DFT results

With mBEEF, we obtain for IrCoCu2Al6 [P3m1] (remark: doubtful: it includes the strain energy of another functional's geometry) an enthalpy of formation of -0.56 eV atom⁻¹.

With r2SCAN, we obtain for C1 Ge4 Si1 Sn4 [P1] ((001) biaxial strain, ε = +1%) a distance from Ge to its farthest first-shell neighbor of 2.681 angstrom and a relative change in the (001) interplanar spacing of -0.599 %.

Calculations on O6 Ra1 Sr1 Ti2 [P4/mmm] with r2SCANh yield an enthalpy of formation of -3.38 eV atom⁻¹.

Calculations on Ba1 Ca1 Si1 [P4/nmm] with r2SCAN yield a G of 17.8 GPa, a Young modulus of 45.0 GPa, a negative ratio of transverse to axial strain of 0.27, a D_calc of 3.37 g cm⁻³, a bulk modulus B of 32.0 GPa and a universal anisotropy index A^U of 0.60.

Calculations on P4/nmm LaOF(100) on F-43m InSb(110) with r2SCAN+rVV10 yield a work of separation W_sep of 0.40 J m⁻², a shortest nearest-neighbor distance across the interface of 2.10 angstrom and an interfacial dipole energy of -1.52 eV.

With r2SCAN, we obtain for Mg1 Pt4 Si3 Sr2 [P-4m2] a principal EFG component Vzz at the Sr site of 2.90 ×10²¹ V/m², a strontium electric field gradient (EFG) asymmetry parameter of 0.66, a magnitude of e²qQ/h at the Sr site of 21.4 MHz, a frequency of the uppermost Sr NQR line of 3.44 MHz, a principal EFG component Vzz at the Mg site of 1.09 ×10²¹ V/m² and a magnesium electric field gradient (EFG) asymmetry parameter of 0.00.

Measurements on Ag2S (P21/c) find a band gap of 1.0 eV (300 K). Calculations on Ag2S (disilver sulfide) [P4/nmm] with HSE06 yield a computed band gap Eg of 0.85 eV.

Calculations on KNaCu2Te2 [P-3m1] with PBEsol yield an average electron effective mass of 0.09 m₀.

Calculations on Pb1 S1 Se3 Sn2 Zn1 [P1] with PET-OMat-S (machine-learned potential) yield a ΔE_mix vs. Cm PbSn2ZnS4 and Cm PbSn2ZnSe4 of 6.720 meV atom⁻¹.

With r2SCAN, we obtain for N8 Ti7 V1 [Fm-3m] a G of 201 GPa, a Young modulus of 490 GPa, a negative ratio of transverse to axial strain of 0.22, a D_calc of 5.48 g cm⁻³, a bulk modulus B of 290 GPa and a universal anisotropy index A^U of 0.10.

With r2SCAN, we obtain for Fe2 Pt9 Ti1 [P4/mmm] a computed fundamental gap including spin–orbit effects of 0.00 eV.

Calculations on GePN3 [P21] with r2SCAN yield a minimum phosphorus–nitrogen bond distance d_min of 1.55 angstrom and a minimum germanium–nitrogen bond distance d_min of 1.74 angstrom.

Calculations on Cr1 In3 O6(110) surface [Ia-3] with r2SCAN yield a γ_surf of 1.39 J m⁻².

Calculations on a neutral N vacancy defect in La3 N2 S1 [P-3m1] (24-atom simulation cell) with HSE06 yield an electronic density of states near the Fermi level (within about 0.4 eV) of 0.304 states/eV per atom.

With r2SCAN with HSE06 band edges, we obtain for O on F's site in ZnRhF5 [C2/c] (site 4e at 0 0.12 0.25) (remark: further charges may be stable) a N_unpaired (q = 0) of 1 and a N_unpaired (q = -1) of 0.00.

With HSE06, we obtain for LiMgAgTe2 [I-4m2] (remark: doubtful: it includes the strain energy of another functional's geometry) an enthalpy of formation of -0.64 eV atom⁻¹.